Computed values

With r²SCAN, we obtain for Pt3Si [Pnma] (at 300 K) a 50% thermal conductivity accumulation frequency of 46 cm⁻¹ and a 90% thermal conductivity accumulation frequency of 125 cm⁻¹. Calculations on Na3Ca3AlP4 [P63mc] (at 300 K) with r²SCAN yield a 50% thermal conductivity accumulation frequency of 49 cm⁻¹ and a 90% thermal conductivity accumulation frequency of 168 cm⁻¹. Calculations on Ba2CoGe2O7 [P-421m] (at 600 K) with r²SCAN+U yield a 50% thermal conductivity accumulation frequency of 38 cm⁻¹ and a 90% thermal conductivity accumulation frequency of 314 cm⁻¹. Calculations on sanguite (KCuCl₃) (at 300 K) with r²SCAN+rVV10 yield a 50% thermal conductivity accumulation frequency of 30 cm⁻¹ and a 90% thermal conductivity accumulation frequency of 125 cm⁻¹. With r²SCAN, we obtain for Hf2 S1 [P6₃/mmc, #194] (at 300 K) a 50% thermal conductivity accumulation frequency of 92 cm⁻¹ and a 90% thermal conductivity accumulation frequency of 134 cm⁻¹. Calculations on Cr1 P1 S1 Se3 [C2/m, #12] (at 600 K) with r²SCAN+rVV10 yield a 50% thermal conductivity accumulation frequency of 38 cm⁻¹ and a 90% thermal conductivity accumulation frequency of 89 cm⁻¹. Calculations on Co1 O6 P2 [C2/c, #15] (at 600 K) with r²SCAN+U yield a 50% thermal conductivity accumulation frequency of 101 cm⁻¹ and a 90% thermal conductivity accumulation frequency of 705 cm⁻¹. Calculations on Ba2Co(BO3)2 [C2/m] (at 300 K) with r²SCAN+U yield a 50% thermal conductivity accumulation frequency of 60 cm⁻¹ and a 90% thermal conductivity accumulation frequency of 221 cm⁻¹. Calculations on high-pressure clinoenstatite (MgSiO₃) [C2/c, #15] (at 600 K) with r²SCAN yield a 50% thermal conductivity accumulation frequency of 115 cm⁻¹ and a 90% thermal conductivity accumulation frequency of 387 cm⁻¹. Calculations on Br9 Nb3 Tl2 [C2/m, #12] (at 600 K) with r²SCAN+rVV10 yield a 50% thermal conductivity accumulation frequency of 16 cm⁻¹ and a 90% thermal conductivity accumulation frequency of 41 cm⁻¹. Calculations on In1 Sb1 Se1 [Pm, #6] (at 300 K) with r²SCAN+rVV10 yield a 50% thermal conductivity accumulation frequency of 31 cm⁻¹ and a 90% thermal conductivity accumulation frequency of 70 cm⁻¹. Calculations on beta1-K₂UF₆ (at 300 K) with r²SCAN+U yield a 50% thermal conductivity accumulation frequency of 51 cm⁻¹ and a 90% thermal conductivity accumulation frequency of 175 cm⁻¹. With r²SCAN, we obtain for Ti6O [P-31c] (at 600 K) a 50% thermal conductivity accumulation frequency of 111 cm⁻¹ and a 90% thermal conductivity accumulation frequency of 209 cm⁻¹. With r²SCAN, we obtain for B1 Na1 O8 Si3 [P1̄, #2] (at 600 K) a 50% thermal conductivity accumulation frequency of 73 cm⁻¹ and a 90% thermal conductivity accumulation frequency of 519 cm⁻¹. With r²SCAN+U, we obtain for K3Fe2O4 [Fdd2] (at 300 K) a 50% thermal conductivity accumulation frequency of 58 cm⁻¹ and a 90% thermal conductivity accumulation frequency of 155 cm⁻¹. Calculations on alpha-Hg2MoO4 [C2/c] (at 300 K) with r²SCAN+rVV10 yield a 50% thermal conductivity accumulation frequency of 33 cm⁻¹ and a 90% thermal conductivity accumulation frequency of 183 cm⁻¹. Calculations on Cu1 Ni9 O10 [P1̄, #2] (at 300 K) with r²SCAN+U yield a 50% thermal conductivity accumulation frequency of 93 cm⁻¹ and a 90% thermal conductivity accumulation frequency of 220 cm⁻¹. Calculations on ordered In₀.₅Al₀.₅F₃ [R3̄, #148] (at 600 K) with r²SCAN yield a 50% thermal conductivity accumulation frequency of 53 cm⁻¹ and a 90% thermal conductivity accumulation frequency of 236 cm⁻¹. Calculations on Ca2 Cr1 O6 Sb1 [P2₁/c, #14] (at 600 K) with r²SCAN+U yield a 50% thermal conductivity accumulation frequency of 85 cm⁻¹ and a 90% thermal conductivity accumulation frequency of 248 cm⁻¹. Calculations on Mg1 Mn3 Ni1 O8 [R3̄m, #166] (at 300 K) with r²SCAN+U yield a 50% thermal conductivity accumulation frequency of 89 cm⁻¹ and a 90% thermal conductivity accumulation frequency of 240 cm⁻¹. With r²SCAN+rVV10, we obtain for BaSrMgS3 [Pnma] (at 600 K) a 50% thermal conductivity accumulation frequency of 41 cm⁻¹ and a 90% thermal conductivity accumulation frequency of 157 cm⁻¹. With r²SCAN, we obtain for La2 Mo3 O12 [C2/c, #15] (at 600 K) a 50% thermal conductivity accumulation frequency of 44 cm⁻¹ and a 90% thermal conductivity accumulation frequency of 335 cm⁻¹. With r²SCAN, we obtain for Y3CuSiS7 [P63] (at 300 K) a 50% thermal conductivity accumulation frequency of 47 cm⁻¹ and a 90% thermal conductivity accumulation frequency of 115 cm⁻¹. With r²SCAN+U, we obtain for MgAlCrO4 [Imma] (at 600 K) a 50% thermal conductivity accumulation frequency of 108 cm⁻¹ and a 90% thermal conductivity accumulation frequency of 303 cm⁻¹.